DFT results

Calculations on Ti<sub>2</sub>Al<sub>2</sub>CN in Imm2 with HSE06 hybrid DFT yield a volume of the conventional unit cell (Z = 2) of 144.7 Å³.

Calculations on full-Heusler MnCo<sub>2</sub>Al with OFR2 yield a volume of the conventional unit cell of 178.0 Å³, a number of formula units Z of 4 and a volume per atom of 11.13 Å³.

Calculations on B2 VRu in Pm-3m with DFT (PBEsol) yield a volume of the conventional unit cell (Z = 1) of 26.22 Å³.

Calculations on BeCd<sub>3</sub>Te<sub>4</sub> in P-43m with r2SCAN meta-GGA yield a volume of the conventional unit cell of 253.6 Å³ and a number of atoms in the cell of 8.

With GAM, we obtain for Zr<sub>2</sub>Ir<sub>2</sub>CoNiAl<sub>2</sub> in P-4m2 a volume of the conventional unit cell (Z = 1) of 122.3 Å³.

With r2SCAN meta-GGA, we obtain for U<sub>2</sub>AsN<sub>2</sub> in P-3m1 a volume of the conventional unit cell of 86.90 Å³ and a number of atoms in the cell of 5.

Calculations on NaNb2WO8 in P-1 with r2SCAN+U yield a volume of the conventional unit cell of 142.8 Å³, a number of atoms in the cell of 12 and a volume per atom of 11.90 Å³.

With r2SCAN meta-GGA, we obtain for K<sub>3</sub>As<sub>2</sub>Te<sub>4</sub> in C2/c a volume of the conventional unit cell (Z = 4) of 1458 Å³.

Calculations on Ca<sub>2</sub>GaBiP in P2<sub>1</sub>/m with r2SCAN+rVV10 yield a volume of the conventional unit cell (Z = 2) of 274.4 Å³.

Calculations on CdSnHg<sub>2</sub>Se<sub>4</sub> in Pmmm with MACE-MPA-0 (machine-learned potential) yield a volume of the conventional unit cell (Z = 1) of 200.8 Å³.

Calculations on SrGeN<sub>2</sub> in P2<sub>1</sub>2<sub>1</sub>2<sub>1</sub> with DFT (PBEsol) yield a volume of the conventional unit cell of 226.1 Å³ and a number of atoms in the cell of 16.

With HSEsol, we obtain for cubic CsSnBr3 in Pm-3m a volume of the conventional unit cell of 192.2 Å³, a number of formula units Z of 1 and a volume per atom of 38.45 Å³.

With DFT-LDA, we obtain for Ag3NbP2Cl2 in Fmm2 a volume of the conventional unit cell (32 atoms) of 578.5 Å³.

Calculations on baddeleyite-type TiO2 in P21/c with DFT (PBE) yield a volume of the conventional unit cell of 119.5 Å³, a number of atoms in the cell of 12 and a volume per atom of 9.961 Å³.

With MACE-MPA-0 (machine-learned potential), we obtain for YCoGe in P63/mmc a volume of the conventional unit cell of 109.8 Å³, a number of atoms in the cell of 6 and a volume per atom of 18.30 Å³.

With SevenNet-0+D3(BJ) (machine-learned potential), we obtain for m-GaTe a volume of the conventional unit cell of 712.5 Å³, a number of formula units Z of 12 and a volume per atom of 29.69 Å³.

Calculations on HfTiSbAs in P6<sub>3</sub>mc with r2SCAN meta-GGA yield a volume of the conventional unit cell of 163.3 Å³ and a number of formula units Z of 2.

Calculations on TiSiC2 in P63mc with SevenNet-0 (machine-learned potential) yield a volume of the conventional unit cell (8 atoms) of 94.10 Å³.

Calculations on Hg<sub>2</sub>TeI<sub>2</sub> in I-42d with r2SCAN+rVV10 yield a volume of the conventional unit cell (Z = 4) of 780.8 Å³ and a volume per atom of 39.04 Å³.

Calculations on Cs<sub>2</sub>AuBr in P4/mmm with r2SCAN meta-GGA yield a volume of the conventional unit cell (Z = 1) of 160.1 Å³ and a volume per atom of 40.03 Å³.

With r2SCAN+rVV10, we obtain for Li<sub>3</sub>Zn<sub>4</sub>GaAl<sub>2</sub>Si<sub>10</sub>S<sub>10</sub> in C2/m a volume of the conventional unit cell of 2381 Å³ and a number of formula units Z of 4.

With BEEF-vdW, we obtain for Ti3Sn in Pmmn a volume of the conventional unit cell of 144.4 Å³ and a number of atoms in the cell of 8.

Calculations on BaPd<sub>2</sub>Si in R-3m with BEEF-vdW yield a volume of the conventional unit cell (hexagonal axes, 12 atoms) of 279.3 Å³.

With DFT (PBE), we obtain for K3TbF6 in P21/c a volume of the conventional unit cell (20 atoms) of 393.6 Å³.